Simulation summary

[r²SCAN] Y3AlS6 (space group Cmc21): mean Bader basin volume (Y) = 14.7 Å³, mean Bader basin volume (Al) = 5.3 Å³, mean Bader basin volume (S) = 29.9 Å³
[r²SCAN] CrFe4Pd (space group F-43m): mean Bader basin volume (Cr) = 12.0 Å³, mean Bader basin volume (Fe) = 12.0 Å³, mean Bader basin volume (Pd) = 18.0 Å³
[r2SCAN+rVV10] K2MgZr2S6 (space group C2/m): mean Bader basin volume (K) = 21.1 Å³, mean Bader basin volume (Mg) = 5.8 Å³, mean Bader basin volume (Zr) = 12.3 Å³, mean Bader basin volume (S) = 31.7 Å³
[r²SCAN] CaAl2S4 (space group Pnma): mean Bader basin volume (Ca) = 13.6 Å³, mean Bader basin volume (Al) = 5.1 Å³, mean Bader basin volume (S) = 31.8 Å³
[r²SCAN] Co2Al2Ge (space group P-3m1): mean Bader basin volume (Co) = 18.4 Å³, mean Bader basin volume (Al) = 7.0 Å³, mean Bader basin volume (Ge) = 15.3 Å³
[r²SCAN] La6OsO12 (space group R-3): mean Bader basin volume (La) = 19.0 Å³, mean Bader basin volume (Os) = 10.6 Å³, mean Bader basin volume (O) = 15.0 Å³
[r2SCAN+U+rVV10] V3TeI4Cl3 (space group Cm): mean Bader basin volume (V) = 11.1 Å³, mean Bader basin volume (Te) = 37.3 Å³, mean Bader basin volume (I) = 40.3 Å³, mean Bader basin volume (Cl) = 29.8 Å³
[r²SCAN] Ti3FeRh4 (space group C2/m): mean Bader basin volume (Ti) = 9.2 Å³, mean Bader basin volume (Fe) = 11.8 Å³, mean Bader basin volume (Rh) = 18.7 Å³
[r2SCAN+U] La2CoCrO6 (space group P21/c): mean Bader basin volume (La) = 16.9 Å³, mean Bader basin volume (Co) = 7.1 Å³, mean Bader basin volume (Cr) = 7.3 Å³, mean Bader basin volume (O) = 11.1 Å³
[r²SCAN] La3Co2Cu (space group P21/c): mean Bader basin volume (La) = 25.1 Å³, mean Bader basin volume (Co) = 20.2 Å³, mean Bader basin volume (Cu) = 22.6 Å³
[r²SCAN] ScPdZnAl (space group F-43m): mean Bader basin volume (Sc) = 10.5 Å³, mean Bader basin volume (Pd) = 23.9 Å³, mean Bader basin volume (Zn) = 17.8 Å³, mean Bader basin volume (Al) = 11.8 Å³
[r²SCAN] CaHgTi2O6 (space group C2/c): mean Bader basin volume (Ca) = 12.3 Å³, mean Bader basin volume (Hg) = 21.5 Å³, mean Bader basin volume (Ti) = 7.8 Å³, mean Bader basin volume (O) = 15.8 Å³
[r²SCAN] GdN (space group Fm-3m): mean Bader basin volume (Gd) = 15.2 Å³, mean Bader basin volume (N) = 15.6 Å³
[r²SCAN] RuSb2O6 (space group P42/mnm): mean Bader basin volume (Ru) = 12.9 Å³, mean Bader basin volume (Sb) = 9.7 Å³, mean Bader basin volume (O) = 12.1 Å³
[r2SCAN+U] Ba3CrZr2O9 (space group C2/m): mean Bader basin volume (Ba) = 21.4 Å³, mean Bader basin volume (Cr) = 7.0 Å³, mean Bader basin volume (Zr) = 9.9 Å³, mean Bader basin volume (O) = 12.9 Å³
[r2SCAN+U] CaAgFeF6 (space group P42nm): mean Bader basin volume (Ag) = 19.9 Å³, mean Bader basin volume (Ca) = 12.1 Å³, mean Bader basin volume (Fe) = 7.3 Å³, mean Bader basin volume (F) = 15.5 Å³
[r²SCAN] Y2Pt9Al (space group Cmmm): mean Bader basin volume (Y) = 14.9 Å³, mean Bader basin volume (Pt) = 19.8 Å³, mean Bader basin volume (Al) = 5.8 Å³
[r2SCAN+U] LiFe2F6 (space group P42/mnm): mean Bader basin volume (Li) = 2.9 Å³, mean Bader basin volume (Fe) = 8.2 Å³, mean Bader basin volume (F) = 13.3 Å³
[r²SCAN] Pt5AuSi (space group P4/mmm): mean Bader basin volume (Pt) = 17.4 Å³, mean Bader basin volume (Au) = 16.1 Å³, mean Bader basin volume (Si) = 6.8 Å³
[r2SCAN+rVV10] AgV4Te8 (space group F-43m): mean Bader basin volume (Ag) = 23.3 Å³, mean Bader basin volume (V) = 11.8 Å³, mean Bader basin volume (Te) = 33.5 Å³
[r2SCAN+rVV10] Ba6BiSb2Br3 (space group C2/m): mean Bader basin volume (Ba) = 31.4 Å³, mean Bader basin volume (Bi) = 60.7 Å³, mean Bader basin volume (Sb) = 58.9 Å³, mean Bader basin volume (Br) = 44.9 Å³
[r²SCAN] Sr2Cu4GeSi3 (space group P-4m2): mean Bader basin volume (Sr) = 17.2 Å³, mean Bader basin volume (Cu) = 15.7 Å³, mean Bader basin volume (Ge) = 19.4 Å³, mean Bader basin volume (Si) = 19.6 Å³
[r2SCAN+rVV10] C13H14CoN2O8S2 (space group P-1): mean Bader basin volume (N) = 13.1 Å³, mean Bader basin volume (H) = 4.9 Å³, mean Bader basin volume (Co) = 9.3 Å³, mean Bader basin volume (C) = 10.1 Å³, mean Bader basin volume (O) = 17.3 Å³, mean Bader basin volume (S) = 5.0 Å³
[r²SCAN] BaAgZnGa2 (space group I-4m2): mean Bader basin volume (Ba) = 26.3 Å³, mean Bader basin volume (Ag) = 23.3 Å³, mean Bader basin volume (Zn) = 19.6 Å³, mean Bader basin volume (Ga) = 22.1 Å³